rock-salt YBi in Fm-3m by CHGNet 0.3.0 (machine-learned potential) -> unit cell volume (8 atoms) 255.9 Å³, volume per atom 31.98 Å³
ZnMnO(AsO4) in Pnma, orthorhombic by r2SCAN+U -> unit cell volume 406.1 Å³, number of atoms in the cell 32, volume per atom 12.69 Å³